Calculated properties

Q: What does r2SCAN meta-GGA give for a random solid solution of Sn0.119Ti0.881O2 (P4_2/mnm)?
A: The energy of mixing is 11.1 meV/atom, the interaction parameter Ω is 0.319 eV per shared site, the crystallographic density D_x is 4.59 g cm⁻³ and the departure of the cell volume from Vegard's law (positive if larger) is 0.4 %.

Q: What does HSE06+SOC give for valence-band holes in Ge2OF2 (C2/m)?
A: The Seebeck coefficient at room temperature and a carrier concentration of 1e+18 cm⁻³ is 630 uV/K, the Seebeck coefficient at room temperature and a carrier concentration of 1e+19 cm⁻³ is 432 uV/K, the Seebeck coefficient at room temperature and a carrier concentration of 1e+20 cm⁻³ is 243 uV/K and the Seebeck coefficient at room temperature and a carrier concentration of 1e+21 cm⁻³ is 92 uV/K.

Q: What does HSE06 hybrid DFT give for calcium tin oxide (Ca3Sn2O7) (Cmc2_1)?
A: The calculated direct band gap is 4.56 eV.

Q: What does r2SCAN meta-GGA give for ordered CaZr0.5Ti0.5SiO5 (P-1)?
A: The rate of change of the band gap with pressure is 26.4 meV/GPa, the calculated volume deformation potential of the band gap a_V is -3.15 eV, the calculated logarithmic volume derivative of the minimum direct bandgap is -3.10 eV and the bulk modulus (K) is 119 GPa.

Q: What does r2SCAN+rVV10 give for sodium manganese telluride (Na6MnTe4) (P6_3mc)?
A: The spacing between the uppermost valence band and the next one of like spin is 0.05 eV.

Q: What does r2SCAN meta-GGA give for lanthanum zirconium nitride (La4ZrN5) (I4)?
A: The ΔE_f is -1.60 eV atom⁻¹.

Q: What does r2SCAN+rVV10 give for I4_1md niobium arsenide (001) with a Pm-3m TmIn3 (100) overlayer?
A: The shortest distance across the interface is 2.92 Å.

Q: What does HSE06 hybrid DFT give for an O-site vacancy in ordered Hf0.5Zr0.5O2 (Cmmm) (site 4j at 0 0.19 0.5) (remark: further charges may be stable)?
A: The (+2/+1) defect level above the top of the valence band is 3.60 eV, the (+2/+1) defect level below the bottom of the conduction band is 1.71 eV, the (+1/0) defect level above the top of the valence band is 4.15 eV and the (+1/0) defect level below the bottom of the conduction band is 1.16 eV.

Task: estimate the r2SCAN+rVV10 with HSE06 band edges result for the H interstitial in SnCdSbP (Cc).
Answer: (+1/0) defect level above the top of the valence band 0.58 eV and (+1/0) defect level below the bottom of the conduction band 0.01 eV

Task: estimate the GW (G0W0@r2SCAN) result for tin bismuth niobium oxide (Sn2BiNbO6) (R3) (+4.5% uniaxial strain along [11-20], other dimensions held).
Answer: calculated smallest valence-to-conduction band gap at the same k-point 3.827 eV

Q: What does r2SCAN+rVV10 give for ordered Cs0.5Rb0.5TlBr4 (I-4)?
A: The B/G ratio is 3.62, the longitudinal elastic wave velocity (v_l) is 1.97 km s⁻¹, the transverse speed of sound is 0.89 km s⁻¹, the average sound velocity is 1.00 km s⁻¹, the Debye temperature is 88 K and the amorphous limit of the lattice thermal conductivity is 0.18 W/(m·K).

Q: What does r2SCAN+U give for CsLuNiO3 (Cmcm)?
A: The net magnetic moment μ is 0.00 μB/atom.